Calculated properties

MoMnO4 (#63); r²SCAN; formation enthalpy: -2.1 eV per atom; vs observed: MoMnO4 (C2/m): formation enthalpy -290.7 kcal/mol (298 K)